We ran LDA on O6RuSnSr2 in I4/m, no. 87 (remark: not the ground state) and found that its total magnetic moment per formula unit is 2.00 Bohr magnetons.
We ran PBE on C2Ta3 in Fddd, no. 70 and found that its total magnetic moment is 0.00 μB per formula unit.
We ran r2SCAN on NNb13Zr in P4/mmm, no. 123 and found that its magnetic moment is 0.00 μB per formula unit.
When ThMn2AlGe in I4mm is calculated with r2SCAN, the magnetic moment per formula unit is 0.00 μB.
When MoO2 in Fm-3m, no. 225 is calculated with r²SCAN+U, the total spin moment is 2.00 μB per formula unit.
We ran HSE06 on BKO2 in Cmc21, no. 36 and found that its total magnetic moment is 0.00 μB per formula unit.
When BeSe2Zn in I-42d, no. 122 is calculated with HSE06, the total magnetic moment is 0.00 μB per formula unit.
When NiO3Te in P63, no. 173 is calculated with r²SCAN+U, the total spin moment per formula unit is 0.00 μB.
When F8FeMn2 in I-42m, no. 121 is calculated with r²SCAN+U, the magnetic moment is 4.00 μB/formula unit.
We ran r²SCAN+rVV10 on Cs2Cu2SnS4 in Fddd and found that its net moment per formula unit is 0.00 μB.
When Au2HfPtSr in Pmma, no. 51 is calculated with r2SCAN, the net moment per formula unit is 0.00 μB.
We ran r²SCAN+rVV10 on As4NbRb7 in Pmn21, no. 31 and found that its magnetic moment per formula unit is 0.00 μB.